Computed values

* Sn2GeSi (space group P-4m2): PBEsol shear modulus (Hill average) 33.11 GPa, Young's modulus (Hill average) 82.97 GPa, elastic constant C11 104.0 GPa, elastic constant C12 24.63 GPa, elastic constant C13 39.78 GPa, elastic constant C33 87.46 GPa
* MoSi3C4 (space group P3m1), neutral molybdenum vacancy defect (VMo), cell size N_atoms = 32: r2SCAN mean outward shift of the defect site's first shell of neighbours 0.133 Å, largest shift of a host atom 0.167 Å